Computed values

We ran HSE06 on Ga on Zr's site next to Ti on Zr's site in monoclinic ZrO2 (P21/c) (remark: the host may rearrange around Ga_Zr–Ti_Zr(+1); the host may rearrange around Ga_Zr–Ti_Zr(+2); a level of Ga_Zr–Ti_Zr may be missing) and found that its charge-state transition level (2+/+) under the CBM is 4.91 eV.
We ran r2SCAN with HSE06 band edges on chlorine incorporated on the fluorine sublattice in theta-AlF3 (site 8j at 0.12 0.12 0.09) and found that its charge-state transition level (2+/+) under the CBM is 9.82 eV, its charge-state transition level (+/0) referenced to the VBM is 1.85 eV and its donor ionization energy (+/0) is 8.18 eV.